compound & symmetry & functional & remark & result \\
\hline
yttrium telluride (YTe) & P-6m2 & PET-OMat-S (machine-learned potential) & - & lowest optical phonon at the zone centre (negative if imaginary) 150.1 cm⁻¹ \\
Li2MgF4 & P4122 & r2SCAN+rVV10 & - & net moment 0.0 μB per atom \\
Na4Mg(SCN)6 & P-31c & r2SCAN & - & density 1.74 g/cm³; energy above competing phases 93 meV/atom; cohesive energy 4.68 eV/atom \\
titanium hydride (TiH) & Cccm & r2SCAN & the magnetic order is undecided & largest atomic moment 0.14 μB; magnetisation 0.08 T; size of the spin polarisation at Fermi level 11 %; lead of parallel spins over the best other order 1 meV per magnetic atom \\